First-principles data

formula	space group	method	result
NaMoS3	Pm-3m, No. 221	DFT (PBE)	cell volume (Z = 1) 106.5 Å³; volume per atom 21.31 Å³
BaRu2Ga5	Immm	MACE-MPA-0 (machine-learned potential)	cell volume 332.0 Å³; number of formula units Z 2
HfZr2O6	Pbca, No. 61	DFT (r2SCAN)	cell volume 843.8 Å³; number of formula units Z 8
HgZnSSe	R3m, No. 160	DFT (PBEsol)	cell volume (hexagonal axes, 12 atoms) 286.3 Å³
CoFe	R-3m, No. 166	PET-OMat-S (machine-learned potential)	cell volume (hexagonal axes, 6 atoms) 67.94 Å³
K2BeZnAs2	Pmmn, No. 59	r2SCAN+rVV10	cell volume (12 atoms) 288.5 Å³
Pb2In2STe4	P-3m1, No. 164	DFT-LDA	cell volume 262.9 Å³; number of atoms in the cell 9; volume per atom 29.21 Å³
CsZnAgS2	Cmme, No. 67	MACE-MPA-0+D3(BJ) (machine-learned potential)	cell volume 524.6 Å³; number of formula units Z 4
Si2CGe	R3m, No. 160	optB86b-vdW	cell volume (hexagonal axes) 182.0 Å³; number of atoms in the cell 12
SnPtGe	F-43m, No. 216	DFT-LDA	cell volume 237.4 Å³; number of atoms in the cell 12
AuGa5	P-62m, No. 189	r2SCAN+SOC	cell volume 107.2 Å³; number of atoms in the cell 6; volume per atom 17.87 Å³
IrCo2Ga	F-43m, No. 216	MACE-MPA-0 (machine-learned potential)	cell volume 204.9 Å³; number of formula units Z 4; volume per atom 12.81 Å³